Simulation summary

According to r2SCAN+rVV10 with HSE06 band edges, a film of cubic BAs(110) on tetragonal ZrO2(001) has a valence offset (film less substrate) of 4.63 eV and a conduction offset (film less substrate) of 0.690 eV.